## arsenious oxide (As2O3) [P31c, no. 159]
Hartree-Fock results
calculated E_g: 10.9 eV
expt.: As2O3 (monoclinic, P21/c): band gap 4.0 eV

## nickel(II) metavanadate (NiV2O6) [Amm2, no. 38], (010) face, d_slab = 10.7 Å
mBEEF results
calculated E_g: 1.3 eV

## Ba2MoO4 [Immm]
HSE06 results
calculated E_g: 0.0 eV

## Ca2Bi2SbPO8 [Cm, no. 8]
evGW0@r2SCAN results
calculated E_g: 3.6 eV